* Ba2CuO4 (I4/mmm): PBEsol+DMFT electronic heat capacity coefficient γ 2.401 mJ/(mol K²)
* Zr3Ru2Pt (P4/mmm): PBEsol+DMFT electronic heat capacity coefficient γ 10.344 mJ/(mol K²)
* Ru2LaGeP (#107): PBEsol+DMFT electronic heat capacity coefficient γ 4.980 mJ/(mol K²)
* Ti2Hf2CN3 (#47): PBEsol+DMFT electronic heat capacity coefficient γ 7.048 mJ/(mol K²)
* Mn2V (#227): PBEsol+DMFT electronic heat capacity coefficient γ 23.337 mJ/(mol K²)
* Ag3Rh2Mg4(10-10) surface (#164), 11.5 Å slab: PBEsol+DMFT electronic heat capacity coefficient γ 6.201 mJ/(mol K²)
* AlInZrNb (#99): PBEsol+DMFT electronic heat capacity coefficient γ 4.988 mJ/(mol K²)
* Ti5ScN6 (#12), at 4 gigapascals: PBEsol+DMFT electronic heat capacity coefficient γ 12.07 mJ/(mol K²)